| formula | space group | method | result |
|---|---|---|---|
| BSiTi4 | P4/mcc | r2SCAN | distance between nearest boron atoms 2.41 Å; distance between nearest silicon atoms 2.41 Å; nearest-neighbour Ti–B distance 2.42 Å |
| BaMg5Si3 | Cmcm | r2SCAN | nearest-neighbour Mg–Si distance 2.66 Å; nearest-neighbour Ba–Si distance 3.48 Å |
| B2Co5Hf3 | P4/mbm | r2SCAN | nearest-neighbour Co–B distance 2.11 Å; nearest-neighbour Hf–B distance 2.62 Å; nearest-neighbour Hf–Co distance 2.63 Å |
| C8H26O4Pt2 | P-1 | r2SCAN+rVV10 | nearest-neighbour H–O distance 0.98 Å; nearest-neighbour H–C distance 1.09 Å; nearest-neighbour C–O distance 1.41 Å; nearest-neighbour Pt–C distance 2.01 Å |
| AsLaSc | P4/nmm | r2SCAN+rVV10 | nearest-neighbour Sc–As distance 2.87 Å; nearest-neighbour La–As distance 3.15 Å |
| BaCoO7P2 | P-1 | r2SCAN+U | nearest-neighbour P–O distance 1.49 Å; nearest-neighbour Co–O distance 2.01 Å; nearest-neighbour Ba–O distance 2.70 Å |
| Ag3Ba2Bi4Zn | P-4m2 | r2SCAN+rVV10 | nearest-neighbour Ag–Bi distance 2.79 Å; nearest-neighbour Zn–Bi distance 2.89 Å; nearest-neighbour Ba–Bi distance 3.74 Å |
| AgCu2MnSe4 | I-42m | r2SCAN | nearest-neighbour Cu–Se distance 2.38 Å; nearest-neighbour Mn–Se distance 2.40 Å; nearest-neighbour Ag–Se distance 2.61 Å |